Simulation summary

| Compound | Space group | Method | Remark | Result |
|---|---|---|---|---|
| CoPd2Fe | Cm | GGA-PBE | - | magnetic moment 5.48 μB/formula unit |
| Sc2SiSe | I41/amd, tetragonal | HSE | - | total spin moment 0.00 μB per formula unit |
| W4O4(PO4)5 | Cc, monoclinic | r2SCAN+U | - | magnetic moment 1.00 μB/formula unit |
| Mn2Pd | I4/mmm, tetragonal | r²SCAN | - | total spin moment per formula unit 0.00 μB |
| ThNCl | P4/nmm, tetragonal | r2SCAN+D4 | - | net moment m per formula unit 0.00 μB |
| LiEuAg2P2 | P-3m1, trigonal | r²SCAN | - | net moment m per formula unit 0.00 μB |
| CrBO4 | I-4, tetragonal | r²SCAN | another spin order may be lower | net moment m per formula unit 1.00 μB |
| KZr2Ge2Te2 | I4/mmm | r²SCAN | - | net magnetic moment 0.00 μB/formula unit |
| KGdTe2 | R-3m, rhombohedral | r2SCAN0 | other calculations of this phase find no net moment | total magnetic moment 7.0 μB per formula unit |
| Fr2EuF4 | I4/mmm | r²SCAN | - | total magnetic moment 6.95 μB/formula unit |
| NiCu3 | Cmme | vdW-DF | - | total spin moment per formula unit 0.37 μB |
| Cs2LiVF6 | C2/m, monoclinic | r2SCAN+U | - | magnetic moment 2.0 μB per formula unit |
| Na2CaSe2 | P-3m1 | r2SCAN+rVV10 | - | magnetic moment 0.00 μB per formula unit |
| VAu | Pm-3m, cubic | r²SCAN | another spin order may be lower | total spin moment per formula unit 2.67 μB |
| NbGaGe | Fdd2 | r²SCAN | - | total magnetic moment 0.00 μB per formula unit |
| La2N | R-3m | optB86b-vdW | the magnetic order is undecided | magnetic moment 0.27 μB per formula unit |
| Cr3Au3C | Fd-3m, cubic | GGA-PBE | another spin order may be lower | net magnetic moment 2.89 μB per formula unit |
| MnFe2Ni | P4/mmm | r2SCAN+rVV10 | - | net moment per formula unit 9.86 μB |
| CsTbMgTe3 | Cmcm, orthorhombic | HSE | 4f moments left out | net moment 0.00 μB/formula unit |
| LiMg2AlO4 | Fmmm, orthorhombic | r²SCAN | - | net moment m per formula unit 0.00 μB |
| Be2ThB2O7 | Pmn21 | GGA-PBEsol | - | total magnetic moment 0.00 μB per formula unit |
| FeRuSi2 | Fm-3m, cubic | r²SCAN | - | magnetic moment per formula unit 0.00 μB |
| TmMgAgSb2 | P3m1, trigonal | r2SCAN+rVV10 | 4f moments left out | total spin moment 0.00 μB/formula unit |
| TiVSi | Pnma | r²SCAN | - | magnetic moment per formula unit 0.00 μB |
| SrCaPd2H2 | P4mm, tetragonal | r²SCAN | - | magnetic moment per formula unit 0.00 μB |
| Ba2BiPtO6 | Fm-3m, cubic | r²SCAN | - | net magnetic moment 0.58 μB/formula unit |
| CdGaAsO | Pca21, orthorhombic | r2SCAN+rVV10 | - | net moment m per formula unit 0.00 μB |
| perovskite SrGeO3 | - | PBE0 | - | net moment m per formula unit 0.00 μB |
| CsCrS2 | R-3m, rhombohedral | GGA-PBE | - | total magnetic moment 0.00 μB per formula unit |
| rock-salt CsF | Fm-3m | r2SCAN+rVV10 | - | net magnetic moment 0.00 μB/formula unit |
| SnGe | R-3m, rhombohedral | r²SCAN | - | total spin moment per formula unit 0.00 μB |
| Mg3Hg12FeSe16 | I-43m, cubic | r2SCAN+rVV10 | the magnetic order is undecided | net moment m per formula unit 0.00 μB |